Simulation summary

When LaZnAl [Imm2, No. 44] is calculated with r2SCAN (remark: metallic, and in good metals electrons carry most of the heat), the electronic contribution to the thermal conductivity (WF law, PBEsol, 300 K) is 14 W m⁻¹ K⁻¹, the K/G is 1.34, the longitudinal wave velocity is 4.50 km/s, the shear sound velocity is 2.75 km/s, the vm is 3.04 km/s, the Debye temperature TD is 318 K and the lower limit of lattice thermal conductivity is 0.69 W m⁻¹ K⁻¹. When NbRh2 [Cmmm] is calculated with r2SCAN (remark: metallic, and in good metals electrons carry most of the heat), the electronic thermal conductivity from the Wiedemann–Franz law at room temperature is 34 W m⁻¹ K⁻¹, the K/G is 2.39, the longitudinal wave velocity is 6.00 km/s, the shear sound velocity is 3.11 km/s, the vm is 3.48 km/s, the Debye temperature TD is 421 K and the lower limit of lattice thermal conductivity is 1.1 W m⁻¹ K⁻¹. We ran r2SCAN on TaCo3Ga2 [P-3m1, No. 164] (remark: metallic, and in good metals electrons carry most of the heat) and found that its electronic contribution to the thermal conductivity (WF law, PBEsol, 300 K) is 13 W m⁻¹ K⁻¹, its K/G is 2.13, its longitudinal wave velocity is 5.49 km/s, its shear sound velocity is 2.95 km/s, its vm is 3.29 km/s, its Debye temperature TD is 422 K and its lower limit of lattice thermal conductivity is 1.2 W m⁻¹ K⁻¹. When PdCd [P4/mmm] is calculated with r2SCAN (remark: metallic, and in good metals electrons carry most of the heat), the electronic thermal conductivity from the Wiedemann–Franz law at room temperature is 220 W m⁻¹ K⁻¹, the K/G is 2.77, the longitudinal wave velocity is 4.21 km/s, the shear sound velocity is 2.08 km/s, the vm is 2.33 km/s, the Debye temperature TD is 271 K and the lower limit of lattice thermal conductivity is 0.71 W m⁻¹ K⁻¹. When YCuZnSi2 [I-4m2, No. 119] is calculated with r2SCAN (remark: metallic, and in good metals electrons carry most of the heat), the electronic thermal conductivity from the Wiedemann–Franz law at room temperature is 28 W m⁻¹ K⁻¹, the K/G is 1.98, the longitudinal wave velocity is 5.73 km/s, the shear sound velocity is 3.15 km/s, the vm is 3.51 km/s, the Debye temperature TD is 412 K and the lower limit of lattice thermal conductivity is 1.0 W m⁻¹ K⁻¹. When YMgRh2Ge2 [P-3m1, No. 164] is calculated with r2SCAN (remark: metallic, and in good metals electrons carry most of the heat), the electronic thermal conductivity from the Wiedemann–Franz law at room temperature is 38 W m⁻¹ K⁻¹, the K/G is 2.02, the longitudinal wave velocity is 5.12 km/s, the shear sound velocity is 2.80 km/s, the vm is 3.12 km/s, the Debye temperature TD is 358 K and the lower limit of lattice thermal conductivity is 0.89 W m⁻¹ K⁻¹. We ran r2SCAN on MgPd5P [P4/mmm] (remark: metallic, and in good metals electrons carry most of the heat) and found that its electronic thermal conductivity from the Wiedemann–Franz law at room temperature is 66 W m⁻¹ K⁻¹, its K/G is 2.61, its longitudinal wave velocity is 5.11 km/s, its shear sound velocity is 2.57 km/s, its vm is 2.88 km/s, its Debye temperature TD is 348 K and its lower limit of lattice thermal conductivity is 0.93 W m⁻¹ K⁻¹. We ran r2SCAN on NiAlSi [F-43m] (remark: metallic, and in good metals electrons carry most of the heat) and found that its electronic thermal conductivity from the Wiedemann–Franz law at room temperature is 110 W m⁻¹ K⁻¹, its K/G is 2.21, its longitudinal wave velocity is 7.33 km/s, its shear sound velocity is 3.89 km/s, its vm is 4.35 km/s, its Debye temperature TD is 541 K and its lower limit of lattice thermal conductivity is 1.5 W m⁻¹ K⁻¹.